Simulation summary

[DFT-r2SCAN] stannite Cu2ZnGeS4 (I-42m) (remark: signs depend on the cell's orientation): d14 = -1.9 pC/N, d36 = -0.6 pC/N
[r2SCAN+rVV10 and r2SCAN] defect chalcopyrite cadmium gallium selenide (remark: signs depend on the cell's orientation): d14 = -5.2 pC/N, d15 = -1.1 pC/N, d31 = -0.6 pC/N, d36 = -7.2 pC/N
[DFT-r2SCAN] ordered Cd0.5Zn0.5GeAs2 (I-4, No. 82) (remark: signs depend on the cell's orientation): d14 = -0.7 pC/N, d15 = -0.1 pC/N, d31 = -0.2 pC/N, d36 = -4.4 pC/N
[DFT-r2SCAN] Ga3O14SbSi2Sr3 (P321, No. 150) (remark: signs depend on the cell's orientation): d11 = -4.7 pC/N, d14 = 0.4 pC/N
[DFT-r2SCAN] 10H-silicon carbide (P3m1, No. 156) (remark: signs depend on the cell's orientation): d15 = 0.1 pC/N, d22 = 0.0 pC/N, d31 = 0.0 pC/N, d33 = 0.1 pC/N
[r2SCAN+rVV10 and r2SCAN] Cd4Te3Se (R3m) (remark: signs depend on the cell's orientation): d15 = 3.6 pC/N, d22 = -2.0 pC/N, d31 = 1.5 pC/N, d33 = -3.6 pC/N
[DFT-r2SCAN] half-Heusler NiSbSc (F-43m, No. 216) (remark: signs depend on the cell's orientation): d14 = 0.5 pC/N
[DFT-r2SCAN] BeO3Zn2 (Imm2, No. 44) (remark: signs depend on the cell's orientation): d15 = -6.2 pC/N, d24 = 7.9 pC/N, d31 = -2.0 pC/N, d32 = 3.3 pC/N, d33 = -1.6 pC/N
[DFT-r2SCAN] SrIr2P2 (P3221) (remark: signs depend on the cell's orientation): d11 = 13.0 pC/N, d14 = -11.4 pC/N
[DFT-r2SCAN] wurtzite beryllium selenide (remark: signs depend on the cell's orientation): d15 = 2.2 pC/N, d31 = 0.9 pC/N, d33 = -2.2 pC/N
[DFT-r2SCAN] Ba3Ge4O14Sc2 (C2, No. 5) (remark: signs depend on the cell's orientation): d34 = 2.1 pC/N, d36 = 4.0 pC/N
[DFT-r2SCAN] As4Ga4SZn (R3m, No. 160) (remark: signs depend on the cell's orientation): d15 = -2.1 pC/N, d22 = -1.4 pC/N, d31 = -1.0 pC/N, d33 = 1.6 pC/N